{"formula": "Mg2NbNi3Sb3", "sg": "Cc", "xc": "r²SCAN shifted to the HSE06 gap", "n(0)": 4.51, "clamped-ion dielectric permittivity ε(∞)": 20.4, "refractive index n (λ = 589 nm)": 4.40, "long-wavelength refractive-index anisotropy": 0.028, "double refraction for 589 nm light": 0.552, "absorption threshold for vertical transitions at α = 1 μm⁻¹ [eV]": 1.11}
{"formula": "CsBaPuO4", "sg": "I4mm", "xc": "r²SCAN shifted to the HSE06 gap", "n(0)": 1.96, "clamped-ion dielectric permittivity ε(∞)": 3.84, "refractive index n (λ = 589 nm)": 2.01, "long-wavelength refractive-index anisotropy": 0.146, "double refraction for 589 nm light": 0.154, "Abbe coefficient": 22}